Computed values

Calculations on interstitial N in Mg3BN3 [P4/mmm] with r2SCAN with HSE06 band edges yield a transition level above valence band (-2/-3) of 1.11 eV and a transition level below conduction band (-2/-3) of 0.15 eV.